Task: estimate the PBEsol result for inverse Heusler Fe<sub>2</sub>CoSi (No. 216).
Answer: elastic constant C12 210.5 GPa, elastic constant C44 156.4 GPa, largest spin moment on one atom 2.622 μB, Poisson's ratio (Hill average) 0.317, longitudinal speed of sound in a polycrystal 7.030 km/s and transverse speed of sound in a polycrystal 3.640 km/s